| Crystal | Space group | Case | Theory | Remark | Result |
|---|---|---|---|---|---|
| double perovskite strontium yttrium tantalate | - | Sr antisite on the Y site | HSE06 | - | (+/0) thermodynamic transition level above the valence band edge 0.72 eV; (+/0) thermodynamic transition level below the conduction band edge 4.75 eV; (0/-) thermodynamic transition level above the valence band edge 0.75 eV; (0/-) thermodynamic transition level below the conduction band edge 4.72 eV |
| Na2LiN3H6 | P4_2/m | vacancy on the Na sublattice, site 2a: 0 0 0 | r2SCAN with HSE06 band edges | further charges may be stable | (0/-) thermodynamic transition level above the valence band edge 1.33 eV; (0/-) thermodynamic transition level below the conduction band edge 2.66 eV |
| sillenite-type Bi12GeO20 | - | vacancy on the O sublattice, 8c site (0.1, 0.1, 0.1) | DD-RSH-CAM | further charges may be stable | (2+/0) thermodynamic transition level above the valence band edge 3.17 eV; (2+/0) thermodynamic transition level below the conduction band edge 1.10 eV |
| Be2PN3 | Cmc2_1 | vacancy on the N sublattice, site 8b, x/a = 0.16, y/b = 0.17, z/c = 0.38 | r2SCAN with HSE06 band edges | further charges may be stable | (-/3-) thermodynamic transition level above the valence band edge 5.01 eV; (-/3-) thermodynamic transition level below the conduction band edge 1.32 eV |
| foordite (tin niobate) | - | Ni atom occupying a Nb lattice site | HSE06 | further charges may be stable | (2-/3-) thermodynamic transition level above the valence band edge 0.46 eV; (2-/3-) thermodynamic transition level below the conduction band edge 2.04 eV |
| ordered inverse spinel zinc orthotitanate | - | N atom occupying an O lattice site, Wyckoff 8d, x = 0.02, y = 0.26, z = 0.25 | HSE06 | - | (3+/2+) thermodynamic transition level above the valence band edge 0.82 eV; (3+/2+) thermodynamic transition level below the conduction band edge 3.34 eV; (2+/+) thermodynamic transition level above the valence band edge 1.15 eV; (2+/+) thermodynamic transition level below the conduction band edge 3.01 eV; (+/0) thermodynamic transition level above the valence band edge 1.24 eV; (+/0) thermodynamic transition level below the conduction band edge 2.92 eV |
| BiAgCa2S4 | Fmm2 | Sn atom occupying a Bi lattice site | HSE06 | further charges may be stable | (+/-) thermodynamic transition level above the valence band edge 0.63 eV; (+/-) thermodynamic transition level below the conduction band edge 0.67 eV |
| ilmenite-type SnTiO3 | R-3 | interstitial H | HSE06 | - | (+/0) thermodynamic transition level above the valence band edge 1.28 eV; (+/0) thermodynamic transition level below the conduction band edge 0.61 eV; (0/-) thermodynamic transition level above the valence band edge 1.70 eV; (0/-) thermodynamic transition level below the conduction band edge 0.19 eV |
| orthorhombic SiAs2 | Pbam | interstitial H | r2SCAN+rVV10 with HSE06 band edges | - | (+/-) thermodynamic transition level above the valence band edge 0.76 eV; (+/-) thermodynamic transition level below the conduction band edge 0.74 eV |
| MoSrN3 | P1 | Si atom occupying a N lattice site, site 1a: 0.65 0.38 0.68 | HSE06 | - | (3+/2+) thermodynamic transition level above the valence band edge 0.70 eV; (3+/2+) thermodynamic transition level below the conduction band edge 0.72 eV |
| ZnInGaO4 (indium gallium zinc oxide) | R3m | Li atom occupying an In lattice site | HSE06 | - | (2+/+) thermodynamic transition level above the valence band edge 0.61 eV; (2+/+) thermodynamic transition level below the conduction band edge 2.43 eV; (-/2-) thermodynamic transition level above the valence band edge 1.15 eV; (-/2-) thermodynamic transition level below the conduction band edge 1.89 eV |
| CaCuP | P63/mmc | Cu vacancy | HSE06 | - | (0/-) thermodynamic transition level above the valence band edge 0.01 eV; (0/-) thermodynamic transition level below the conduction band edge 0.40 eV |
| smithsonite (zinc carbonate) | - | Cl atom occupying an O lattice site | r2SCAN with HSE06 band edges | - | (+/-) thermodynamic transition level above the valence band edge 3.90 eV; (+/-) thermodynamic transition level below the conduction band edge 1.93 eV |
| Sr2Sb2O2Se3 | C2/m | Li atom occupying a Sr lattice site | HSE06 | By its imaginary polar vibration the perfect crystal would distort at 0 K, and these numbers are for the undistorted form | (0/-) thermodynamic transition level above the valence band edge 0.00 eV; (0/-) thermodynamic transition level below the conduction band edge 1.16 eV |
| Ba3Hf2O7 | I4/mmm | interstitial H | r2SCAN with HSE06 band edges | - | (+/-) thermodynamic transition level above the valence band edge 3.27 eV; (+/-) thermodynamic transition level below the conduction band edge 1.92 eV |
| Al3GaSb4 | P-43m | Al interstitial | HSE06 | further charges may be stable | (+/0) thermodynamic transition level above the valence band edge 1.11 eV; (+/0) thermodynamic transition level below the conduction band edge 0.01 eV |